| crystal | space group | theory | volume of the unit cell [Å³] | number of formula units Z | volume per atom [Å³] |
|---|---|---|---|---|---|
| SrPbBr4 | P2/m | r²SCAN+rVV10 | 215.1 | 1 | 35.85 |